## ZnGeSe2 [P3m1], electron carriers
r2SCAN + spin-orbit coupling results
Seebeck coefficient S at T = 600 K and doping concentration 1e+18 cm⁻³: -563 μV K⁻¹
Seebeck coefficient S at T = 600 K and doping concentration 1e+19 cm⁻³: -369 μV K⁻¹
Seebeck coefficient S at T = 600 K and doping concentration 1e+20 cm⁻³: -208 μV K⁻¹
Seebeck coefficient S at T = 600 K and doping concentration 1e+21 cm⁻³: -93 μV K⁻¹